First-principles data

## Ta₄C₃N in Pm3̄m, (100)-oriented surface
r2SCAN meta-GGA results
E_surf: 1.57 J/m^2

## Cu₄Sc₂YSi₄ in Immm
r2SCAN meta-GGA results
single-crystal elastic constant C44: 83.1 GPa
single-crystal elastic constant C55: 81.6 GPa
single-crystal elastic constant C66: 108 GPa

## Th₂CI₃ in Ibam
r2SCAN meta-GGA results
volumetric mass density: 7.30 g/cm³
signed distance to the hull of all other phases (positive above): 195 meV atom⁻¹
crystal binding energy relative to isolated atoms: 4.89 eV atom⁻¹
total DOS at the Fermi energy: 0.55 per eV per atom

## ordered In₀.₅Ga₀.₅S₀.₇₅Se₀.₂₅ in Cm, under biaxial strain of +1% in the (100) plane
r2SCAN+D3(BJ) results
remark: without LO-TO splitting
highest optical phonon frequency at Γ: 334 cm⁻¹

## CH₈N₄O₄S in P1̄
DD-r2SCANH results
calculated VBM–CBM gap: 9.60 eV

## ZnAuCu₆ in P6̄m2
r2SCAN meta-GGA results
DOS(EF): 0.29 per eV per atom

## Nb₄TiB₆ in Cmmm
r2SCAN meta-GGA results
C_abs/V of a small sphere in water (400–700 nm): 13 μm²/μm³
C_abs/V of a small sphere in water (700–1350 nm): 4.9 μm²/μm³

## ScPSe₂S₂ in P1̄
r2SCAN+rVV10 results
dE_g/dP: -40.9 meV/GPa
calculated V(dE_g/dV): 0.93 eV
calculated rate of change of the minimum vertical gap with the natural logarithm of volume: 0.89 eV
bulk modulus B: 22.8 GPa

## NiRu₄Ge₅ in C2/m
SevenNet-l3i5 (machine-learned potential) results
bulk modulus B0: 214 GPa

## GaLa₅ in C2/m
r2SCAN meta-GGA results
Drude plasma frequency: 3.09 eV
vF,rms: 3.46 ×10⁵ m/s
λ × ρ0: 19.1 ×10⁻¹⁶ Ω m²
ωp,min: 2.66 eV
Drude plasma energy (maximum over directions): 3.58 eV
ρ × λ (best axis): 14.9 ×10⁻¹⁶ Ω m²

## Y₂CuS₂O₁₄Te₂ in P1̄, at T = 600 K
r2SCAN meta-GGA results
phonon frequency at which cumulative κ_lat reaches 50% of the total: 52 cm⁻¹
phonon frequency at which cumulative κ_lat reaches 90% of the total: 368 cm⁻¹

## AlZn₂AgSe₄ in I4̄2m, neutral Se vacancy (V(Se)), under selenium-rich conditions
r2SCAN meta-GGA results
formation energy before relaxation: 4.44 eV
ΔM_net: 0.0 μ_B